DFT results

Formula & Space group & Functional & Wavenumber of the highest-lying longitudinal polar phonon [cm⁻¹] \\
\hline
LaOSe & Cmce & r2SCAN meta-GGA & 487 \\
CuBSeS & Cc & r2SCAN meta-GGA & 649 \\
rhombohedral B$_2$GeMnO$_6$ & R$\bar{3}$ & r²SCAN+U and HSE06 & 1419 \\
triclinic C$_2$H$_6$K$_3$O$_8$P & P$\bar{1}$ & r²SCAN and r²SCAN+rVV10 & 3578 \\
DyBi2O4Br & P4/mmm & r2SCAN meta-GGA & 539 \\